Ni3CuAl2 (P3m1) (+2.4% biaxial strain in the (11-20) plane) was studied in HISS, where its calculated band gap equals 0.00 eV. Mg2CdTeO6 (R3) was studied in HSE, where its calculated smallest valence-to-conduction band separation at the same k-point equals 4.01 eV, its crystal density equals 5.58 g/cc and its energy relative to the most stable decomposition products equals 28 meV atom⁻¹.